Calculated properties

I41/amd YSi2(001) on F-43m ZnSe(100); r²SCAN+rVV10; shortest nearest-neighbour distance across the interface 2.36 angstrom; interfacial dipole -1.41 eV
tetragonal Ti<sub>4</sub>Mn<sub>3</sub>Fe in I4/mmm, I4/mmm site ordering, fraction of unlike pairs = 50%; optB88-vdW (remark: doubtful: it includes the strain energy of another functional's geometry); total energy with respect to the P4/mmm-ordered phase -0.690 meV atom⁻¹
tetragonal Li<sub>2</sub>BaPa<sub>2</sub>O<sub>7</sub> in I4/mmm; r2SCAN; E above hull 56 meV atom⁻¹; atomisation energy per atom 6.47 eV/atom; density 6.70 g/cm3; ΔH<sub>f</sub> (incl. SOC) -3.333 eV/atom
cubic Ag<sub>3</sub>BiO<sub>4</sub>(111) surface in P-43n, Bi-terminated, with 3 O beneath; r2SCAN; work function Φ 4.39 eV
tetragonal CsHgCl<sub>2</sub> in I4/mmm; r²SCAN+rVV10; real relative permittivity (n² − k²) at 633 nm 5.2; imaginary part of the relative permittivity at 633 nm 2.3
orthorhombic Y<sub>2</sub>GaSbO<sub>7</sub> in Imma; r2SCAN; ΔE<sub>f</sub> -2.82 eV/atom
cubic La<sub>6</sub>Pd<sub>13</sub>Zn<sub>4</sub> in Im-3m, isolated Ga impurity; r2SCAN (remark: it replaces Zn; with a chemical potential of -0.63 eV for the replaced atom); enthalpy of solution from the pure element -0.98 eV
triclinic CH<sub>3</sub>N<sub>3</sub>O<sub>2</sub>S in P-1, +2% [001] uniaxial strain; HSE06+BSE; E<sub>B</sub> of the lowest-lying direct exciton 3.990 eV; excitation energy of the lowest-lying bright excitonic state 4.334 eV
monoclinic Y<sub>8</sub>C<sub>4</sub>Bi(110) surface in C2/m, 10.4 Å thick; r²SCAN+D3(BJ)-ATM+SOC (remark: doubtful: it includes the strain energy of another functional's geometry); specific surface energy 1.33 J/m^2
monoclinic RbMnPaSe<sub>4</sub> in P2<sub>1</sub>/m; r²SCAN+rVV10; Mn–Se nearest-neighbor distance 2.42 angstrom; Pa–Se nearest-neighbor distance 2.78 angstrom; Rb–Se nearest-neighbor distance 3.26 angstrom
hexagonal ScIrSi in P-62m; r2SCAN; DOS(E<sub>F</sub>) (with SOC) 0.27 per eV per atom; atomization energy per atom with SOC 6.19 eV/atom
orthorhombic Hg<sub>3</sub>PbS<sub>3</sub>Te in Pmn2<sub>1</sub>; HSEsol; V/N 27.1 A^3/atom